1. monoclinic Ga2O3, (C_O + Mg_Ga) complex: HSE06 hybrid DFT (remark: the host may rearrange around C_O–Mg_Ga(+1); the host may rearrange around C_O(+2)) pairing energy (isolated defects minus complex) for C_O²⁺ + Mg_Ga⁻ -> (C_O–Mg_Ga)⁺ 0.87 eV
2. bixbyite In2O3 (Ia-3), (Zr_In + H_i) complex: PBE0 pairing energy (isolated defects minus complex) for Zr_In⁺ + H_i⁺ -> (Zr_In–H_i)²⁺ -0.32 eV
3. m-HfO2, (N_O + Vac_O) complex: HSE06 hybrid DFT (remark: the host may rearrange around N_O–v_O(+7); N_O–v_O(+7) may not be converged; N_O(+5) may not be converged) pairing energy (isolated defects minus complex) for N_O⁵⁺ + Vac_O²⁺ -> (N_O–Vac_O)⁷⁺ -1.21 eV
4. diamond cubic Si (Fd-3m), Bi on Si's site next to interstitial Ni: r2SCAN meta-GGA pairing energy (isolated defects minus complex) for Bi_Si⁺ + Ni_i⁰ -> (Bi_Si–Ni_i)⁺ -0.23 eV
5. hexagonal La2O3 (P-3m1), (Sr_La + Y_La) complex: PBE0 (remark: the host may rearrange around Sr_La–Y_La(+1)) pairing energy (isolated defects minus complex) for Sr_La⁰ + Y_La⁺ -> (Sr_La–Y_La)⁺ 0.21 eV
6. rock-salt MgO, (Al_Mg + H_i) complex: HSE06 hybrid DFT pairing energy (isolated defects minus complex) for EF at the VBM -0.32 eV, pairing energy (isolated defects minus complex) for EF at midgap -0.32 eV, pairing energy (isolated defects minus complex) for EF at the CBM 0.71 eV, pairing energy (isolated defects minus complex) for neutral defects 3.08 eV
7. alpha-Al2O3 (R-3c), C on Al's site next to La on Al's site: HSE06 hybrid DFT (remark: C_Al–La_Al(-5) can rearrange into a lower defect; C_Al–La_Al(-5) has rearranged away from the named sites; the host may rearrange around C_Al–La_Al(-5); C_Al–La_Al(-5) may not be converged; the host may rearrange around C_Al(-3)) pairing energy (isolated defects minus complex) for C_Al³⁻ + La_Al⁰ + 2 e⁻ -> (C_Al–La_Al)⁵⁻ 3.89 eV
8. C-type Y2O3, (Vac_O + Vac_O) complex: r2SCAN meta-GGA pairing energy (isolated defects minus complex) for Vac_O²⁺ + Vac_O²⁺ -> (Vac_O–Vac_O)⁴⁺ -0.96 eV, pairing energy (isolated defects minus complex) for Vac_O⁺ + Vac_O²⁺ -> (Vac_O–Vac_O)³⁺ -0.39 eV, pairing energy (isolated defects minus complex) for Vac_O⁺ + Vac_O⁺ -> (Vac_O–Vac_O)²⁺ -0.15 eV, pairing energy (isolated defects minus complex) for Vac_O⁰ + Vac_O⁺ -> (Vac_O–Vac_O)⁺ 0.47 eV, pairing energy (isolated defects minus complex) for Vac_O⁰ + Vac_O⁰ -> (Vac_O–Vac_O)⁰ 0.08 eV, pairing energy (isolated defects minus complex) for Vac_O⁻ + Vac_O⁰ -> (Vac_O–Vac_O)⁻ 0.26 eV
9. monoclinic ZrO2 (P21/c), Al on Zr's site next to Ca on Zr's site: HSE06 hybrid DFT (remark: the host may rearrange around Al_Zr–Ca_Zr(+1); a lower state of Al_Zr–Ca_Zr(+1) may be missing; the host may rearrange around Al_Zr(+1); the host may rearrange around Ca_Zr(0)) pairing energy (isolated defects minus complex) for Fermi level at the host's own trapped hole's level 1.32 eV
10. zinc-blende GaP (F-43m), N on P's site next to a vacancy of Ga: r2SCAN meta-GGA (remark: N_P–v_Ga can rearrange into a lower defect; v_Ga can rearrange into a lower defect) pairing energy (isolated defects minus complex) for N_P⁰ + Vac_Ga⁰ -> (N_P–Vac_Ga)⁰ 0.17 eV, pairing energy (isolated defects minus complex) for N_P⁰ + Vac_Ga⁻ -> (N_P–Vac_Ga)⁻ 0.43 eV, pairing energy (isolated defects minus complex) for N_P⁰ + Vac_Ga²⁻ -> (N_P–Vac_Ga)²⁻ 0.46 eV, pairing energy (isolated defects minus complex) for N_P⁰ + Vac_Ga³⁻ -> (N_P–Vac_Ga)³⁻ 0.51 eV
11. α-Ge, (Ga_Ge + Sb_Ge) complex: r2SCAN meta-GGA pairing energy (isolated defects minus complex) for Ga_Ge⁻ + Sb_Ge⁺ -> (Ga_Ge–Sb_Ge)⁰ 0.42 eV
12. InGaZnO4 (P2/m), Sn on In's site next to W on In's site, an ordered alloy: HSE06 hybrid DFT pairing energy (isolated defects minus complex) for EF at the CBM -0.37 eV, pairing energy (isolated defects minus complex) for neutral defects -0.37 eV
13. h-BN (P63/mmc), C on B's site next to C on N's site: HSE06 hybrid DFT pairing energy (isolated defects minus complex) for C_B⁺ + C_N⁰ -> (C_B–C_N)⁺ 1.01 eV, pairing energy (isolated defects minus complex) for C_B⁺ + C_N⁻ -> (C_B–C_N)⁰ 2.87 eV, pairing energy (isolated defects minus complex) for C_B⁰ + C_N⁻ -> (C_B–C_N)⁻ 1.16 eV